DFT results

Compound, Space group, Theory, Remark, Result
Ba2BiNbO6, Pmm2, SevenNet-0 (machine-learned potential), -, unit cell volume (Z = 1) 183.2 Å³; volume per atom 18.32 Å³
Lu2NbPO8, P-42m, MACE-MPA-0+D3(BJ) (machine-learned potential), -, unit cell volume (12 atoms) 133.0 Å³; volume per atom 11.08 Å³
ilmenite FeTiO3, R-3, vdW-DF-cx, -, unit cell volume (hexagonal axes) 305.1 Å³; number of atoms in the cell 30
Sc3InGa2Al4Sb10, C2, HSE06 hybrid DFT, -, unit cell volume (Z = 2) 1267 Å³; volume per atom 31.68 Å³
ordered In0.8Ga0.2Sb, Imm2, PET-OMAD-S (machine-learned potential), -, unit cell volume 666.3 Å³; number of atoms in the cell 20; volume per atom 33.32 Å³
Pb3CdSe2Te2, R-3m, rev-vdW-DF2, -, "unit cell volume (hexagonal axes, Z = 3) 749.8 Å³; volume per atom 31.24 Å³"
Mo5B2P, I4/mcm, PET-OMat-S (machine-learned potential), -, unit cell volume (32 atoms) 398.7 Å³
CdNi2Br6, P-31m, r2SCAN+rVV10, -, unit cell volume 228.0 Å³; number of formula units Z 1
Ba3InO, Pm-3m, DFT (PBEsol), -, unit cell volume 158.9 Å³; number of atoms in the cell 5
NiAl3V4O16, P1, r2SCAN+U, -, unit cell volume (72 atoms) 853.2 Å³
GeBr2, P-3m1, r2SCAN+D4, -, unit cell volume 267.2 Å³; number of formula units Z 3
D0a MoNi3, -, PET-OMAD-S (machine-learned potential), -, unit cell volume 91.52 Å³; number of atoms in the cell 8
ordered InP0.75Sb0.25, Pmm2, r2SCAN meta-GGA, -, unit cell volume 223.0 Å³; number of atoms in the cell 8
NiSc2S4, Fd-3m, DFT (PBEsol), not the ground state, unit cell volume 1068 Å³; number of formula units Z 8
Na2SnI4, Cmmm, r2SCAN meta-GGA, -, unit cell volume (Z = 2) 540.5 Å³
Li3BiTe3, R3c, r2SCAN+rVV10, -, "unit cell volume (hexagonal axes, Z = 6) 1189 Å³"
HfTaB2, Amm2, PET-OMAD-S (machine-learned potential), -, unit cell volume (Z = 2) 94.63 Å³
YWO4, I41/a, r2SCAN meta-GGA, -, unit cell volume (24 atoms) 299.5 Å³
MgAg2In, Fm-3m, r2SCAN meta-GGA, -, unit cell volume 299.0 Å³; number of formula units Z 4; volume per atom 18.69 Å³
Cs2Ag2TiS4, P42/mcm, r2SCAN+rVV10, -, unit cell volume 490.3 Å³; number of formula units Z 2; volume per atom 27.24 Å³
InGa2As3, Cmc21, PET-OMAD-S (machine-learned potential), -, unit cell volume (24 atoms) 586.0 Å³
Na4TeO5, P-1, r2SCAN meta-GGA, -, unit cell volume 240.6 Å³; number of atoms in the cell 20
V5Cu, P2/m, PET-MAD-S 1.6 (machine-learned potential), -, unit cell volume 77.58 Å³; number of atoms in the cell 6
Au7In2Ga2, C2/m, BEEF-vdW, doubtful: it relaxed to a cell whose proportions differ from the given one's by over 8%, unit cell volume 475.2 Å³; number of formula units Z 2